When Ta₂Nb₃O₁₂ [Pbcn, no. 60] is calculated with DFT (r2SCAN), the elastic shear modulus is 29 GPa and the modulus of elasticity is 75 GPa.